Computed values

Task: estimate the HSE06 result for HfPt2 (I4/mmm).
Answer: bulk modulus 205 GPa

Task: estimate the r²SCAN+rVV10 result for I-42m Ag2BaGeS4(001) on P42/mnm MgTa2O6(100).
Answer: ideal work of separation 0.591 J m-2, minimum interfacial distance 2.40 Å and interface dipole barrier -0.883 eV

Task: estimate the HSE06 result for Mg vacancy in Ba2MgC6O6N6 (R-3) (remark: further charges may be stable).
Answer: ε(-/2-) − Ev 0.62 eV and Ec − ε(-/2-) 5.07 eV

Task: estimate the r²SCAN result for hexagonal Al2CaO4 (remark: signs depend on the cell's orientation).
Answer: electro-optical coefficient r33 -0.99 pm/V, electro-optical coefficient r51 -0.52 pm/V, electro-optical coefficient r41 -0.37 pm/V and electro-optical coefficient r13 -0.28 pm/V

Task: estimate the r²SCAN result for IrSbP (P21/c, monoclinic).
Answer: me* at 10° from c 1.2 mₑ, electron effective mass along [010] 1.3 mₑ and conduction-band effective mass 10° off the bc-plane normal 1.7 mₑ

Task: estimate the r²SCAN+rVV10 result for Sr6N3I2Cl (P-3m1, trigonal).
Answer: zz component of the I electric-field-gradient tensor in its principal axis system 18.9 ×10²¹ V/m², ηQ(I) 0.00, magnitude of CQ(I) 315 MHz, highest zero-field quadrupole resonance frequency of the I nuclei 94.4 MHz, zz component of the Cl electric-field-gradient tensor in its principal axis system 0.87 ×10²¹ V/m² and ηQ(Cl) 0.00

Q: What does r²SCAN give for BiLaGeO5 (Pbca, orthorhombic)?
A: The Bi 6p orbital occupancy per atom is 1.4, the bismuth 6p band centre (filled states only, valence band top at zero) is -2.95 eV, the Ge 4s orbital occupancy per atom is 0.5, the germanium 4s band centre (filled states only, valence band top at zero) is -6.30 eV, the Ge 4p orbital occupancy per atom is 1.0 and the germanium 4p band centre (filled states only, valence band top at zero) is -3.45 eV.

Q: What does HSE06 with spin–orbit coupling give for InCu2BSe4 (I-4, tetragonal)?
A: The thermopower S (undoped, a direction, 900 K) is -674 μV K⁻¹ and the c-axis Seebeck coefficient αc (undoped, T = 900 K) is -562 μV K⁻¹.

Task: estimate the r²SCAN result for iron telluride (Fe4Te5) (P2/c, monoclinic).
Answer: highest magnetic moment on any atom 3.19 μB, magnetic polarization J 0.00 T and magnetic energy difference ΔE = E_other − EFM (lowest-energy other order) -256 meV per magnetic atom

Task: estimate the GGA-PBEsol result for Al2In4P3Sb3 (P3m1, trigonal) (uniaxial ε_[11-20] = +1.6%, ε⊥ = 0).
Answer: lowest Γ-point phonon frequency excluding acoustic modes (imaginary reported as negative) 26.60 cm⁻¹

Q: What does r²SCAN give for BaLuSi4N7 (P63mc)?
A: The energy above the convex hull is 0.0 meV atom⁻¹, the cohesion energy is 6.00 eV atom⁻¹ and the ρ is 5.65 g/cm^3.

Q: What does r²SCAN with spin–orbit coupling give for yttrium scandium sulfide (YSc3S6) (P21/m, monoclinic) (remark: The undoped crystal's own electrons and holes change the coefficient by 10 μV/K or more up to 10¹⁸ per cm³ at 900 K, and the second set's often at heavier doping and lower temperature too. Those values hang on the gap, and on giving electrons and holes the same relaxation time. r2SCAN usually makes a gap too narrow. HSE06 gives these bands a gap of 1.55 eV)?
A: The intrinsic carrier conc. (T = 600 K) is 3.5e+15 cm^-3 and the intrinsic carrier conc. (T = 900 K) is 1.8e+17 cm^-3.